Calculated properties

According to r²SCAN, HfTi5N5 in C2/m has an absorptive part of the interband relative permittivity at 0.5 eV of 78, an absorptive part of the interband relative permittivity at 0.75 eV of 41, an absorptive part of the interband relative permittivity at 1 eV of 36, an absorptive part of the interband relative permittivity at 1.25 eV of 39, an absorptive part of the interband relative permittivity at 1.5 eV of 32 and an absorptive part of the interband relative permittivity at 2 eV of 17.

At the r²SCAN level, ScAgGa4 in Immm shows a free-carrier plasma frequency of 5.76 eV, an rms band velocity at the Fermi level of 8.16 ×10⁵ m/s, a ρ·λ of 13.4 ×10⁻¹⁶ Ω m², a minimum unscreened plasma frequency of 4.80 eV, a ħω_p (max) of 6.49 eV and a ρλ product along the best axis of 11.8 ×10⁻¹⁶ Ω m².

At the r²SCAN level, DyMn12 in I-4m2 shows an elastic constant C11 of 176 GPa, an elastic constant C12 of -1.7 GPa, an elastic constant C13 of 31.0 GPa, an elastic constant C33 of 133 GPa, an elastic constant C44 of 66.1 GPa and an elastic constant C66 of 42.7 GPa.

According to r²SCAN, PbSc2(SeO3)4 in P1 has a Pb-site V_zz of 10.2 ×10²¹ V/m² and a Pb-site field-gradient asymmetry parameter of 0.50.

At the r²SCAN level, TiMoAl2 in P4/mmm shows a magnitude of e²qQ/h at the Mo site of 1.10 MHz, a highest Mo NQR frequency of 0.330 MHz, an Al-site V_zz of -2.37 ×10²¹ V/m², an Al-site field-gradient asymmetry parameter of 0.03, a magnitude of e²qQ/h at the Al site of 8.42 MHz and a highest Al NQR frequency of 2.53 MHz.

At the r²SCAN level, Sc4BBr3Cl2 in C2/m shows an electron occupation of the 3p subshell per chlorine atom of 5.4 and a DOS-weighted average of E − E_F over occupied Cl 3p states of -6.06 eV.

According to r²SCAN, LaHg2Cd in Fm-3m has a Fermi-level DOS projected onto La 5d orbitals (per eV per La atom) of 0.63, a Fermi-level DOS projected onto La 4f orbitals (per eV per La atom) of 0.18, a Fermi-level DOS projected onto Hg 5d orbitals (per eV per Hg atom) of 0.013 and a Fermi-level DOS projected onto Cd 4d orbitals (per eV per Cd atom) of 0.006.

According to phonons at Γ and the response to a field (r²SCAN+rVV10), ordered Mg0.5Hg0.5Te in R3m has a static dielectric constant used in AMSET of 13.3 and a ħω_po of 15 meV.